Computed values

r²SCAN run on AuAg2MgBa (Imm2, no. 44) finished: volume of the unit cell (Z = 2) = 249.0 Å³